Simulation summary

Fr<sub>3</sub>LaSb<sub>2</sub>O<sub>6</sub> (P-3m1); r2SCAN; size of the Sb NMR quadrupolar coupling C<sub>Q</sub> 375 MHz; highest Sb NQR frequency 113 MHz; electric field gradient V<sub>zz</sub> at O 7.96 ×10²¹ V/m²; asymmetry parameter of the electric field gradient at O 0.01; size of the O NMR quadrupolar coupling C<sub>Q</sub> 4.93 MHz; highest O NQR frequency 1.48 MHz
Ag<sub>7</sub>TaO<sub>6</sub> (R3); MACE-MPA-0+D3(BJ) (machine-learned potential) (remark: without LO-TO splitting); maximum zone-center phonon frequency (no LO-TO splitting) 668 cm⁻¹
Ag2GaBSe4 (I-4); strained cells' stresses (r2SCAN); longitudinal modulus M passed to AMSET 86 GPa
DyFeO<sub>3</sub> orthoferrite; HSE06 (remark: 4f moments left out); maximum absolute local magnetic moment on Fe (atomic-sphere integration) 3.98 μ_B
ScPtP (Pnma); r2SCAN+SOC (remark: The undoped crystal's own electrons and holes change the coefficient by 10 μV/K or more up to 10²⁰ per cm³ at 300 K, up to 10²¹ at 600 K and up to 10²¹ at 900 K, and the second set's often at heavier doping and lower temperature too. Those values, of which some even have their sign reversed, hang on the overlap, and on giving electrons and holes the same relaxation time. r2SCAN can close a real gap. HSE06 gives these bands no gap); undoped electrical conductivity over relaxation time along the a axis at 300 K 19 ×10¹⁸ per Ω m s; undoped electrical conductivity over relaxation time along the a axis at 600 K 21 ×10¹⁸ per Ω m s; undoped electrical conductivity over relaxation time along the a axis at 900 K 24 ×10¹⁸ per Ω m s; undoped electrical conductivity over relaxation time along the b axis at 300 K 23 ×10¹⁸ per Ω m s; undoped electrical conductivity over relaxation time along the b axis at 600 K 27 ×10¹⁸ per Ω m s; undoped electrical conductivity over relaxation time along the b axis at 900 K 33 ×10¹⁸ per Ω m s
Ba<sub>8</sub>CuSi<sub>16</sub> (Pm); r2SCAN; C11 41.2 GPa; C12 23.5 GPa; C13 30.6 GPa; C22 64.6 GPa; C23 19.7 GPa; C33 60.6 GPa
Ni4Pt4Cu (I4/mmm); r2SCAN; magnetization M 0.5 μB per atom
Sr<sub>2</sub>Pd<sub>3</sub>Sb (R-3m); r2SCAN; C11 123 GPa; C12 46.6 GPa; C13 60.8 GPa; C33 134 GPa; C44 18.1 GPa; C14 1.1 GPa